Crystal  Symmetry  Functional  Result
CaY2Cu3  P4/mmm, No. 123  r2SCAN  mean net atomic charge of Ca from Bader analysis 1.29 e; mean net atomic charge of Y from Bader analysis 1.51 e; mean net atomic charge of Cu from Bader analysis -1.43 e
B2 YIr  Pm-3m, No. 221  r2SCAN  mean net atomic charge of Y from Bader analysis 1.70 e; mean net atomic charge of Ir from Bader analysis -1.70 e
Y4Rh7P6  Im-3m  r2SCAN  mean net atomic charge of Y from Bader analysis 1.79 e; mean net atomic charge of Rh from Bader analysis -0.44 e; mean net atomic charge of P from Bader analysis -0.67 e
CaZn2Si2  I4/mmm, No. 139  r2SCAN  mean net atomic charge of Ca from Bader analysis 1.41 e; mean net atomic charge of Zn from Bader analysis 0.04 e; mean net atomic charge of Si from Bader analysis -0.74 e